First-principles data

zavaritskite (bismuth oxyfluoride), electrons
functional: HSE06 + spin-orbit coupling
maximum PF/τ at 300 K: 3.4 ×10¹⁰ W/(m K² s)
maximum PF/τ at 600 K: 9.2 ×10¹⁰ W/(m K² s)
maximum PF/τ at 900 K: 18 ×10¹⁰ W/(m K² s)

Mg2HgSe3 [Cc], holes
functional: HSE06 + spin-orbit coupling
maximum PF/τ at 300 K: 10 ×10¹⁰ W/(m K² s)
maximum PF/τ at 600 K: 23 ×10¹⁰ W/(m K² s)
maximum PF/τ at 900 K: 34 ×10¹⁰ W/(m K² s)

YAs$_{3}$O$_{9}$ [Cc], electrons
functional: HSE06 + spin-orbit coupling
maximum PF/τ at 300 K: 3.1 ×10¹⁰ W/(m K² s)
maximum PF/τ at 600 K: 8.4 ×10¹⁰ W/(m K² s)
maximum PF/τ at 900 K: 14 ×10¹⁰ W/(m K² s)

Cu4HfS4 [I-42m], holes
functional: r2SCAN + spin-orbit coupling
maximum PF/τ at 300 K: 21 ×10¹⁰ W/(m K² s)
maximum PF/τ at 600 K: 43 ×10¹⁰ W/(m K² s)
maximum PF/τ at 900 K: 51 ×10¹⁰ W/(m K² s)

tetragonal LaYZn2As2O2 [P4mm, no. 99], p-type carriers
functional: HSE06 + spin-orbit coupling
maximum PF/τ at 300 K: 14 ×10¹⁰ W/(m K² s)
maximum PF/τ at 600 K: 41 ×10¹⁰ W/(m K² s)
maximum PF/τ at 900 K: 66 ×10¹⁰ W/(m K² s)

Nb$_{2}$Be$_{17}$ [R$\bar{3}$m], holes
functional: r2SCAN + spin-orbit coupling
remark: The undoped crystal's own electrons and holes change the coefficient by 10 μV/K or more up to 10²¹ per cm³ at 300 K, up to 10²¹ at 600 K and up to 10²¹ at 900 K, and the second set's often at heavier doping and lower temperature too. Those values hang on the overlap, and on giving electrons and holes the same relaxation time
maximum PF/τ at 300 K: 0.74 ×10¹⁰ W/(m K² s)
maximum PF/τ at 600 K: 2.5 ×10¹⁰ W/(m K² s)
maximum PF/τ at 900 K: 4.4 ×10¹⁰ W/(m K² s)

LaVO4 [P21/c], holes
functional: HSE06 + spin-orbit coupling
maximum PF/τ at 300 K: 7.2 ×10¹⁰ W/(m K² s)
maximum PF/τ at 600 K: 9.7 ×10¹⁰ W/(m K² s)
maximum PF/τ at 900 K: 10 ×10¹⁰ W/(m K² s)

CaNbVO$_{6}$ [P$\bar{3}$1c], holes
functional: HSE06 + spin-orbit coupling
maximum PF/τ at 300 K: 21 ×10¹⁰ W/(m K² s)
maximum PF/τ at 600 K: 30 ×10¹⁰ W/(m K² s)
maximum PF/τ at 900 K: 33 ×10¹⁰ W/(m K² s)

HgZnTe2 [Pmn21], electrons
functional: HSE06 + spin-orbit coupling
maximum S²σ/τ at 900 K for abs(S) ≥ 100 μV/K: 5.1 ×10¹⁰ W/(m K² s)

Ag$_{2}$PdSnF$_{8}$ [P$\bar{1}$], electrons
functional: HSE06 + spin-orbit coupling
maximum PF/τ at 300 K: 12 ×10¹⁰ W/(m K² s)
maximum PF/τ at 600 K: 16 ×10¹⁰ W/(m K² s)
maximum PF/τ at 900 K: 15 ×10¹⁰ W/(m K² s)

KMgBi [P4/nmm], holes
functional: r2SCAN + spin-orbit coupling
remark: The undoped crystal's own electrons and holes change the coefficient by 10 μV/K or more up to 10¹⁸ per cm³ at 600 K and up to 10¹⁹ at 900 K, and the second set's often at heavier doping and lower temperature too. Those values, of which some even have their sign reversed, hang on the gap, and on giving electrons and holes the same relaxation time. r2SCAN usually makes a gap too narrow. HSE06 gives these bands a gap of 0.46 eV
maximum S²σ/τ at 900 K for abs(S) ≥ 100 μV/K: 18 ×10¹⁰ W/(m K² s)

BaLaCuSe3 [Cmcm], electrons
functional: HSE06 + spin-orbit coupling
maximum PF/τ at 300 K: 3.4 ×10¹⁰ W/(m K² s)
maximum PF/τ at 600 K: 9.7 ×10¹⁰ W/(m K² s)
maximum PF/τ at 900 K: 17 ×10¹⁰ W/(m K² s)